1. K2Cd2Si2O7 (P-31m): r2SCAN shifted to the HSE06 gap long-wavelength refractive index 1.73, high-frequency relative permittivity 3.00, refractive index at 589 nm 1.75, birefringence Δn at long wavelengths 0.005, Δn(589 nm) 0.005, Abbe number 53